DFT results

- R-3m RbLuSe2(11-20) on F-43m GaAs(110), fit 3: r²SCAN+rVV10 ideal work of separation 0.550 J/m², d_min (film–substrate) 2.51 angstrom, interface dipole -1.03 eV
- TaTe2(20-1) on top of LaInO3(110): r²SCAN+rVV10 (remark: this method failed a lab check: work of separation) ideal work of separation 0.44 J/m²
- BiOI(001) on top of BeS(100): r²SCAN+rVV10 ideal work of separation 0.238 J/m², d_min (film–substrate) 2.60 angstrom, interface dipole -0.408 eV
- Sn(100) deposited on B-terminated ReB2(0001) (rhenium diboride type): r²SCAN+rVV10 ideal work of separation 1.00 J/m², work of adhesion (capped at twice the metal surface energy) 1.00 J/m², wetting angle 47 degrees, interlayer distance at the interface 2.41 angstrom
- BaO2H2(10-1) on top of SnSe(111) (Cmcm): r²SCAN+rVV10 ideal work of separation 0.624 J/m², d_min (film–substrate) 2.15 angstrom, interface dipole -1.82 eV
- CdTe(110) on top of PtO2(110): r²SCAN+rVV10 ideal work of separation 1.54 J/m², d_min (film–substrate) 2.18 angstrom, interface dipole -2.14 eV
- two-layer ZrTe slab: r²SCAN+rVV10 (remark: this method failed a lab check: work of separation) W_sep 0.489 J/m²
- Rb2PtS2(011) on top of AlP(110): r²SCAN+rVV10 ideal work of separation 0.294 J/m², d_min (film–substrate) 3.35 angstrom, interface dipole -1.74 eV
- RuAl(110) on B-ended ZrB2(0001) (aluminium diboride structure): r²SCAN+rVV10 ideal work of separation 4.87 J/m², work of adhesion (capped at twice the metal surface energy) 4.87 J/m², wetting angle 37 degrees, interlayer distance at the interface 1.80 angstrom
- SrNbO3(010) on top of Ga2Te5(121): r²SCAN+rVV10 (remark: this method failed a lab check: work of separation) ideal work of separation 1.17 J/m²
- BiAlO3(11-20) on top of MgF2(100): r²SCAN+rVV10 ideal work of separation 1.59 J/m², d_min (film–substrate) 1.85 angstrom
- hexagonal La(0001) on top of CuS(0001): r²SCAN+rVV10 ideal work of separation 4.56 J/m², d_min (film–substrate) 2.83 angstrom, work function of La minus that of CuS -0.378 eV
- Sb(0001) deposited on LiCl(110) (rock salt type): r²SCAN+rVV10 (remark: this method failed a lab check: a work of adhesion's change between two substrates) ideal work of separation 0.23 J/m², work of adhesion (capped at twice the metal surface energy) 0.23 J/m², wetting angle 103 degrees
- Pd(110) on top of InS(100): r²SCAN+rVV10 (remark: this method failed a lab check: work of separation) ideal work of separation 2.42 J/m²
- P4/nmm LaOCl(001) on F-43m SiGe(110): r²SCAN+rVV10 ideal work of separation 0.183 J/m², d_min (film–substrate) 3.23 angstrom, interface dipole -0.0655 eV
- δ-NbN(100) on top of ScTaO4(010): r²SCAN+rVV10 (remark: this method failed a lab check: work of separation) ideal work of separation 1.45 J/m²